Simulation summary

[GGA-PBEsol] LaPtAlO6 (space group P312): volume of the unit cell (9 atoms) = 115.1 Å³